Calculated properties

DFT (PBE) run on Gd3MnCl [P3m1] finished: unit-cell volume (10 atoms) = 284.9 Å³
r2SCAN meta-GGA run on SrPbBr3Cl [Pmm2] finished: unit-cell volume = 195.5 Å³, number of atoms in the cell = 6
r2SCAN meta-GGA run on PdPtCuIn [I-4m2] finished: unit-cell volume = 122.6 Å³, number of formula units Z = 2
r2SCAN+rVV10 run on Mg4HgS5 [C2/m] finished: unit-cell volume = 377.2 Å³, number of formula units Z = 2
HSE06 hybrid DFT run on Y2AuGe [Amm2] finished: unit-cell volume (8 atoms) = 190.4 Å³
PET-OMat-S (machine-learned potential) run on Ti3In2Ga3 [P-6m2] finished: unit-cell volume (8 atoms) = 148.8 Å³
PET-OMat-S (machine-learned potential) run on TiVO4 [Cm] finished: unit-cell volume (Z = 4) = 292.1 Å³
DFT-LDA run on Sc2HfN2 [Immm] finished: unit-cell volume (Z = 2) = 133.3 Å³